Simulation summary

Boltzmann equation in the hybrid HSE06 gives Y2MnFeO6 (P21/c) a wave-like tunneling fraction of κ<sub>L</sub> at room temperature from the Boltzmann transport equation with HSE06 of 17.55 % and an average frequency-normalised phonon broadening at room temperature at the HSE06 level of 3.3 %. PBEsol gives Ir<sub>3</sub>Co intermetallic (#12) (spins parallel) a unit-cell parameter a of 8.776 Å, a b of 2.679 Å, a c-axis length of 4.583 Å, a density of 19.92 g/cm³ and an avg. NN distance r<sub>NN</sub> of 2.627 Å.